[DFT (r2SCAN)] tetragonal ordered Mg0.9375Zn0.0625O in P4/mmm: rms vibrational amplitude of magnesium in the c direction at 298 K = 0.063 Å, 298 K rms displacement ⟨u_⊥c²⟩^(1/2) of magnesium atoms = 0.063 Å, rms vibrational amplitude of zinc in the c direction at 298 K = 0.067 Å, 298 K rms displacement ⟨u_⊥c²⟩^(1/2) of zinc atoms = 0.066 Å, rms vibrational amplitude of oxygen in the c direction at 298 K = 0.063 Å, 298 K rms displacement ⟨u_⊥c²⟩^(1/2) of oxygen atoms = 0.063 Å
[DFT (r2SCAN)] monoclinic Cu3Ag2F10 in C2/m: volume magnetization μ_0M = 0.13 T, spin polarization ratio at the Fermi level = -11 %